When CaIr₂Si₂Sr (space group P4mm, tetragonal) is calculated with r2SCAN meta-GGA, the theoretical band gap is 0.00 eV.